Simulation summary

Sc₈PTe₄S₃ (R3̄m) was studied in r²SCAN, where its average QTAIM charge of Sc equals 1.58 e, its average QTAIM charge of P equals -2.13 e, its average QTAIM charge of Te equals -1.32 e and its average QTAIM charge of S equals -1.74 e.